First-principles data

At the r2SCAN meta-GGA level, YbMn₄Al₈ (space group I4/mmm) shows a V_zz(Mn) of -3.52 ×10²¹ V/m², an asymmetry parameter of the electric field gradient at Mn of 0.43, an absolute value of eQV_zz/h at the manganese nucleus of 28.1 MHz and a highest-frequency Mn NQR line of 8.16 MHz.
At the r2SCAN meta-GGA level, TaNbW2 (space group F-43m) shows a lattice parameter along the a axis of 6.447 angstrom.
At the r²SCAN+rVV10 level, LiSrSb (space group Pnma) (evaluated at temperature T = 300 K) shows a third-order force as a percentage of the second-order force for classical thermal displacements of 18, a percent 4-phonon contribution to τ⁻¹ of heat-carrying phonons of 20 and a percentage contribution of tunneling to thermal conductivity of 3.
According to r2SCAN meta-GGA, a configurationally random alloy of Y₀.₂₅Gd₁.₇₅Ti₂O₇ (space group Fd3̄m) has a mean atomic volume of 11.9 A^3/atom.
At the PET-MAD-S 1.6 (machine-learned potential) level, MgBeHg₂Te₄ (space group P3m1) (remark: without LO-TO splitting) shows a highest-frequency Γ mode without LO–TO splitting of 458 cm^-1.
At the r2SCAN meta-GGA level, Pt7SnSb2 (space group I4/mmm) shows an unscreened Drude plasma frequency ħω_p of 3.52 eV, a smallest principal Drude plasma energy ħω_p of 3.41 eV, a position of the lowest plasmon resonance of 19.78 eV, a negative of the ratio of the real to the imaginary part of the permittivity at 633 nm of 0.30, a solar absorptance α_s (opaque) of 37 % and a visible light transmittance of a 10 nm film of 22 %.
At the r2SCAN meta-GGA level, TaVGe (space group P4/nmm) shows a density of electronic states g(E) within roughly 0.2 eV on either side of the Fermi level of 0.559 states/eV per atom, a polarization-averaged intraband plasma energy of 4.024 eV, a ħω_p,ab of 4.070 eV, a ħω_p,c of 3.931 eV, an orientation-averaged ρλ product of 13.59 10⁻¹⁶ Ω m² and a resistivity–mean free path product in the basal plane of 13.33 10⁻¹⁶ Ω m².
According to r2SCAN meta-GGA, MnRhGa (space group P6₃/mmc) has a Ga 4p PDOS per atom integrated over occupied states of 2.4 and a barycentre of the filled part of the Ga 4p band referenced to the Fermi energy of -3.57 eV.
At the GGA-PBEsol level, CsSbO₂ (space group C2/c) shows a minimum optical phonon frequency ω_min at the Γ point (imaginary modes negative) of 38.21 cm^-1, an isotropic average of the lattice thermal conductivity tensor at 300 K of 1.147 W/(m·K) and a lattice thermal conductivity (κ_xx + κ_yy + κ_zz)/3 at 300 K with one isotope per element of 1.148 W/(m·K).
At the r2SCAN meta-GGA level, V₁₄MoRh (space group P4/mmm) shows a DOS at the Fermi level of 1.29 per eV per atom.
According to r²SCAN and r²SCAN+rVV10, Sr₂ZnAs₂ (space group Ibam) has a static relative permittivity of 17.7.
According to r²SCAN+rVV10 shifted to the HSE06 gap, ScSiTe₃ (space group P3̄1m) has a zero-frequency electronic refractive index of 3.03, a high-frequency dielectric constant ε_∞ of 9.16, an optical constant n at 589 nm of 3.73, a birefringence in the long-wavelength limit of 0.383, a Δn(589 nm) of 0.726 and a direct absorption onset at α = 1 μm⁻¹ of 1.80 eV.